Calculated properties

HSE06 hybrid DFT run on Ga3InSb3As in Pmm2, orthorhombic, uniaxially strained by +0.75% along [100] finished: calculated min. direct gap = 0.246 eV
r2SCAN meta-GGA run on Ba2AgCuAs2 in P-6m2 finished: calculated min. direct gap = 0.337 eV